First-principles data

Xe in Im-3m, +3.6% shear strain between [001] and [110]
functional: r2SCAN+D3(BJ)
remark: doubtful
reciprocal of the direction-averaged inverse hole effective mass: 1.567 m₀

Ba2BiTaO6 in C2/m, -3% biaxial strain in the (010) plane
functional: HLE16
reciprocal of the direction-averaged inverse hole effective mass: 0.435 m₀

Al2TeSSe in Cc
functional: PBEsol
reciprocal of the direction-averaged inverse hole effective mass: 0.553 m₀
shear modulus (VRH average): 14.94 GPa
modulus of elasticity (Hill average): 37.02 GPa
ν_H: 0.239
polycrystalline P-wave velocity: 3.540 km s⁻¹

ZnGeSe2 in R3m
functional: r2SCAN+rVV10
reciprocal of the direction-averaged inverse hole effective mass: 0.627 m₀

CaSrBa2Te4 in No. 65
functional: PBEsol+D3(BJ)-ATM
reciprocal of the direction-averaged inverse hole effective mass: 0.323 m₀
shear modulus (VRH average): 21.37 GPa
modulus of elasticity (Hill average): 54.03 GPa
ω_max(Γ) of the simulation cell: 163.8 cm-1
energy relative to the composition-weighted average of Ba3CaTe4 and Sr3CaTe4 in their Cmmm forms: 29.66 meV atom⁻¹
ν_H: 0.264

InSrClBr2 in No. 11
functional: r2SCAN+SOC
remark: doubtful
reciprocal of the direction-averaged inverse hole effective mass: 5.016 m₀

ordered AgTe0.25S1.75 in No. 1
functional: PBEsol
remark: doubtful
reciprocal of the direction-averaged inverse hole effective mass: 0.702 m₀

ordered CdS0.25Te0.75 in No. 121
functional: r2SCAN+D4+SOC
reciprocal of the direction-averaged inverse hole effective mass: 0.200 m₀